First-principles data

Formula; Space group; System; Functional; Result; experimental value
Ni₃Ga₂As (nickel gallium arsenide); #187; (0001)-oriented surface, NM calculation; r2SCAN; work function φ 4.8 eV; -
SrAgCoF₆ (strontium silver cobalt fluoride); #9; -; PBE+U; "lattice parameter along the a axis 5.744 Å; b-axis length 10.01 Å; unit-cell edge length c 10.03 Å; β (conventional cell) 90.10 deg"; -
α-TeO₂; -; -; r2SCAN; "ω_max 803 cm^-1; highest LO phonon frequency at Γ 800 cm^-1; phonon band center 321 cm^-1; Debye temperature Θ_D based on the mean phonon frequency ⟨ω⟩ 616 K; widest phononic band gap 170 cm^-1; E_ZPE 59.7 meV per atom"; Debye temperature 232 K (tetragonal, single crystal, from elastic constants extrapolated to 0 K, ultrasonic elastic constants)
I-42d AgAlS2(103) on R-3 ZnSnF6(01-12); -; -; r²SCAN+rVV10; "ideal work of separation (W_sep) 1.14 J m⁻²; shortest film–substrate distance 1.73 Å; interface dipole 0.14 eV"; -